{"formula": "zircon-type hafnium silicate", "case": "complex formed by a Si-on-Hf antisite and a Si-on-Hf antisite", "xc": "HSE", "M_tot (q = +3) [μB]": 3, "M_tot (q = +2) [μB]": 2, "M_tot (q = +1) [μB]": 1, "M_tot (q = 0) [μB]": 0, "M_tot (q = -2) [μB]": 0}
{"formula": "thenardite-type cadmium orthosilicate", "xc": "rev-vdW-DF2", "aggregate shear modulus [GPa]": 41.1, "polycrystalline Young's modulus E [GPa]": 111, "effective isotropic Poisson ratio": 0.346, "elastic constant C11 [GPa]": 181, "elastic constant C12 [GPa]": 64.6, "elastic constant C13 [GPa]": 128}
{"formula": "La8Ag2Zn", "sg": "C2/m, #12", "xc": "r²SCAN", "stiffness coefficient c44 [GPa]": 21.7, "stiffness coefficient c55 [GPa]": 10.6, "stiffness coefficient c66 [GPa]": 16.8, "stiffness coefficient c15 [GPa]": -1.2, "stiffness coefficient c25 [GPa]": -2.9, "stiffness coefficient c35 [GPa]": -1.4}
{"formula": "TaVC2", "sg": "Pmmn, #59", "xc": "PET-OMAD-S (machine-learned potential)", "volume [Å3/atom]": 9.9}
{"formula": "tetragonal rutile vanadium dioxide", "xc": "GGA-PBEsol", "total magnetic moment per atom [μB per atom]": 0.33}
{"formula": "vanadium tetrachloride", "sg": "P-1, #2", "xc": "r2SCAN+U+rVV10", "average Bader volume of V [Å³]": 9.7, "average Bader volume of Cl [Å³]": 32.5}
{"formula": "SrMgSn2Se4", "sg": "Cmmm, #65", "xc": "PET-OMAD-S (machine-learned potential)", "volume [Å3/atom]": 25.6}
{"formula": "Ge(110) contacted by RuGa", "xc": "r²SCAN", "areal energy density of the interface [J/m^2]": 0.66}